Calculated properties

DFT (r2SCAN) predicts that Er2Pt in Pnma has a Fermi-level density of states of 0.83 per eV per atom.

DFT (r2SCAN) gives Ag4GaInLi2 in P4/mmm a Fermi-level density of states of 0.27 per eV per atom.